1. tetragonal Li2AgSn2 [I41/amd], holes: r²SCAN + spin-orbit coupling (remark: The undoped crystal's own electrons and holes change the coefficient by 10 μV/K or more up to 10²¹ per cm³ at 300 K, up to 10²¹ at 600 K and up to 10²¹ at 900 K, and the second set's often at heavier doping and lower temperature too. Those values hang on the overlap, and on giving electrons and holes the same relaxation time. r2SCAN can close a real gap) Seebeck coefficient at 300 K (doping 1e+20 per cm³) 6 μV/K, Seebeck coefficient at 300 K (doping 1e+21 per cm³) 5 μV/K
2. monoclinic ordered AgAlTe1.5S0.5 [C2], holes: r²SCAN + spin-orbit coupling Seebeck coefficient at 300 K (doping 1e+18 per cm³) 430 μV/K, Seebeck coefficient at 300 K (doping 1e+19 per cm³) 242 μV/K, Seebeck coefficient at 300 K (doping 1e+20 per cm³) 112 μV/K, Seebeck coefficient at 300 K (doping 1e+21 per cm³) 81 μV/K
3. gamma-lithium beryllium silicate, conduction-band electrons: HSE06 + spin-orbit coupling Seebeck coefficient at 300 K (doping 1e+18 per cm³) -420 μV/K, Seebeck coefficient at 300 K (doping 1e+19 per cm³) -228 μV/K, Seebeck coefficient at 300 K (doping 1e+20 per cm³) -77 μV/K
4. Sm2SCl4 [C2/c], electrons: HSE06 Seebeck coefficient at 300 K (doping 1e+18 per cm³) -665 μV/K, Seebeck coefficient at 300 K (doping 1e+19 per cm³) -467 μV/K, Seebeck coefficient at 300 K (doping 1e+20 per cm³) -274 μV/K, Seebeck coefficient at 300 K (doping 1e+21 per cm³) -109 μV/K
5. SrTi4(PO4)6 [R-3], holes: r²SCAN + spin-orbit coupling (remark: The holes are so heavy that they may hop rather than move in bands, which the calculation assumes) Seebeck coefficient at 300 K (doping 1e+18 per cm³) 785 μV/K, Seebeck coefficient at 300 K (doping 1e+19 per cm³) 586 μV/K, Seebeck coefficient at 300 K (doping 1e+20 per cm³) 388 μV/K, Seebeck coefficient at 300 K (doping 1e+21 per cm³) 184 μV/K
6. NASICON lithium titanium phosphate, conduction-band electrons: r²SCAN + spin-orbit coupling (remark: The electrons are so heavy that they may hop rather than move in bands, which the calculation assumes) Seebeck coefficient at 300 K (doping 1e+18 per cm³) -761 μV/K, Seebeck coefficient at 300 K (doping 1e+19 per cm³) -562 μV/K, Seebeck coefficient at 300 K (doping 1e+20 per cm³) -363 μV/K, Seebeck coefficient at 300 K (doping 1e+21 per cm³) -160 μV/K
7. ErAs [Fm-3m], holes: r²SCAN + spin-orbit coupling (remark: The undoped crystal's own electrons and holes change the coefficient by 10 μV/K or more up to 10²⁰ per cm³ at 300 K, up to 10²¹ at 600 K and up to 10²¹ at 900 K, and the second set's often at heavier doping and lower temperature too. Those values, of which some even have their sign reversed, hang on the overlap, and on giving electrons and holes the same relaxation time. r2SCAN can close a real gap. In the DFT code and without spin-orbit coupling, HSE06 gives these bands no gap) Seebeck coefficient at 300 K (doping 1e+18 per cm³) -7 μV/K, Seebeck coefficient at 300 K (doping 1e+19 per cm³) -7 μV/K, Seebeck coefficient at 300 K (doping 1e+20 per cm³) -6 μV/K, Seebeck coefficient at 300 K (doping 1e+21 per cm³) 10 μV/K
8. trigonal YScWO6 [P-31c], holes: HSE06 + spin-orbit coupling Seebeck coefficient at 300 K (doping 1e+18 per cm³) 795 μV/K, Seebeck coefficient at 300 K (doping 1e+19 per cm³) 597 μV/K, Seebeck coefficient at 300 K (doping 1e+20 per cm³) 399 μV/K, Seebeck coefficient at 300 K (doping 1e+21 per cm³) 206 μV/K
9. hexagonal cadmium sulfide (CdS) [P63mc], holes: r²SCAN + spin-orbit coupling Seebeck coefficient at 300 K (doping 1e+18 per cm³) 573 μV/K, Seebeck coefficient at 300 K (doping 1e+19 per cm³) 377 μV/K, Seebeck coefficient at 300 K (doping 1e+20 per cm³) 193 μV/K, Seebeck coefficient at 300 K (doping 1e+21 per cm³) 69 μV/K
10. ordered Hf0.5Zr0.5O2 [I41/a], holes: r²SCAN + spin-orbit coupling Seebeck coefficient at 300 K (doping 1e+18 per cm³) 783 μV/K, Seebeck coefficient at 300 K (doping 1e+19 per cm³) 584 μV/K, Seebeck coefficient at 300 K (doping 1e+20 per cm³) 387 μV/K, Seebeck coefficient at 300 K (doping 1e+21 per cm³) 198 μV/K
11. AuTe2I [Pmma], electrons: HSE06 + spin-orbit coupling Seebeck coefficient at 300 K (doping 1e+18 per cm³) 5 μV/K, Seebeck coefficient at 300 K (doping 1e+19 per cm³) 3 μV/K, Seebeck coefficient at 300 K (doping 1e+20 per cm³) -13 μV/K, Seebeck coefficient at 300 K (doping 1e+21 per cm³) -35 μV/K
12. rhombohedral AgAsO3 [R-3], conduction-band electrons: HSE06 + spin-orbit coupling Seebeck coefficient at 300 K (doping 1e+18 per cm³) -339 μV/K, Seebeck coefficient at 300 K (doping 1e+19 per cm³) -156 μV/K, Seebeck coefficient at 300 K (doping 1e+20 per cm³) -43 μV/K